DFT results

compound & space group & system & expt. & method & computed energy gap [eV] \\
\hline
Co$_{2}$RhAl$_{8}$ & Immm & - & - & r2SCAN meta-GGA & 0.00 \\
Sr$_{4}$Se$_{3}$S & P4/mmm & - & - & HSE06 hybrid DFT & 3.10 \\
Ti$_{2}$Mo$_{2}$Rh & I4/mmm & (110) facet, d$_{slab}$ = 8.8 Å & - & HSE06 hybrid DFT & 0.00 \\
La$_{3}$BeAlO$_{7}$ & P6$_{3}$ & - & - & HSE06 hybrid DFT & 6.10 \\
V$_{2}$NbGa$_{2}$ & P4/mbm & -2.4% axial strain along [110] at fixed cross-section & - & HSE06 hybrid DFT & 0.00 \\
WMo2S5Se & P3m1 & - & - & HISS & 0.93 \\
RbTaWO$_{6}$ & Ima2 & - & RbTaWO6 (Fd-3m): band gap 3.8 eV (powder) & r2SCAN meta-GGA & 3.70 \\
tetragonal NaBH$_{4}$ & P4$_{2}$/nmc & - & - & B3LYP & 8.16 \\
Co6NiP4 & P-6m2 & - & - & r2SCAN meta-GGA & 0.00 \\
Fr$_{2}$MnV$_{2}$O$_{6}$Br$_{2}$ & Cmm2 & - & - & HSE06 hybrid DFT & 3.20 \\
Hf$_{2}$Ru$_{6}$B & Fm$\bar{3}$m & - & - & HSE06 hybrid DFT & 0.00 \\
Cs2TlSb3As4 & P212121 & - & - & HSE06 hybrid DFT & 1.17 \\